Simulation summary

Formula  Space group  Method  Result
Ga1 Gd3 O6  Cmc21, no. 36  r²SCAN, quasi-harmonic to first order, at constant pressure, with the electrons' part, if any  constant-pressure heat capacity C_p at 300 K computed with the r2SCAN functional 204 J/(mol K)
B4 Nb3 Ti1  Pmm2, no. 25  DFT-r2SCAN  energy above the convex hull 0.0 meV/atom; cohesive energy per atom 6.96 eV/atom; density of states at the Fermi level 0.25 per eV per atom; unrenormalized Sommerfeld coefficient γ_0 4.72 mJ/(mol K²); theoretical density 6.85 g/cm^3